Calculated properties

Within r2SCAN+rVV10, amorphous Si59N41 at 2.426 g/cm³ (remark: a learned potential made the glass) is found to have an E of 157.853 GPa, a mean coordination of 3.520, an average bond length d<sub>avg</sub> of 1.959 Å, a formation energy of -0.600 eV/atom and a P of -6.242 GPa.
Within r²SCAN, Gd<sub>8</sub>Sc<sub>8</sub>W<sub>7</sub>TeO<sub>48</sub> in P1 is found to have an E of 207 GPa.
Within r2SCAN+rVV10, a-Si<sub>91</sub>N<sub>9</sub> (2.519 g/cm3) (remark: a learned potential made the glass) is found to have an E of 129.227 GPa, a mean coordination of 3.927, an average bond length d<sub>avg</sub> of 2.259 Å, a formation energy of 0.108 eV/atom and a P of 3.172 GPa.
a-Si<sub>46</sub>B<sub>12</sub>N<sub>28</sub>H<sub>14</sub> (2.479 g/cm3) was studied in r2SCAN+rVV10 (remark: a learned potential made the glass), where its E equals 144.790 GPa, its average bond length d<sub>avg</sub> equals 1.928 Å, its formation energy equals -0.384 eV/atom and its P equals 3.232 GPa.
Within r2SCAN+rVV10, amorphous N38H30B17Si15 at 1.950 g/cm³ (remark: a learned potential made the glass) is found to have an E of 84.3 GPa, an average bond length d<sub>avg</sub> of 1.607 Å, a formation energy of -0.774 eV/atom and a P of -0.49 GPa.
Within r2SCAN+rVV10, a-C<sub>95</sub>H<sub>5</sub> (2.406 g/cm3) (remark: a learned potential made the glass) is found to have an E of 310 GPa, a mean coordination of 3.12, an average bond length d<sub>avg</sub> of 1.433 Å, a formation energy of 0.541 eV/atom and a P of 3.9 GPa.
Within r2SCAN+rVV10, a-Si<sub>57</sub>B<sub>43</sub> (2.336 g/cm3) (remark: a learned potential made the glass) is found to have an E of 144.047 GPa, a mean coordination of 4.680, an average bond length d<sub>avg</sub> of 2.082 Å, a formation energy of 0.312 eV/atom and a P of -2.453 GPa.
amorphous Si75H25 at 1.947 g/cm³ was studied in r2SCAN+rVV10 (remark: a learned potential made the glass), where its E equals 70.376 GPa, its mean coordination equals 3.989, its average bond length d<sub>avg</sub> equals 2.355 Å, its formation energy equals 0.204 eV/atom and its P equals 0.026 GPa.
Within r2SCAN+rVV10, amorphous B67H33 at 2.005 g/cm³ (remark: a learned potential made the glass) is found to have an E of 213.945 GPa, a mean coordination of 6.242, an average bond length d<sub>avg</sub> of 1.759 Å, a formation energy of 0.113 eV/atom and a P of 13.755 GPa.
Within r2SCAN+rVV10, amorphous C72H13N8Si7 at 3.075 g/cm³ (remark: a learned potential made the glass) is found to have an E of 516.437 GPa, a mean coordination of 3.707, an average bond length d<sub>avg</sub> of 1.568 Å, a formation energy of 0.387 eV/atom and a P of 19.681 GPa.